Crystal; Symmetry; Method; Energy above competing phases [meV/atom]
Fe3Ag5F14; No. 166; DFT-r2SCAN; 19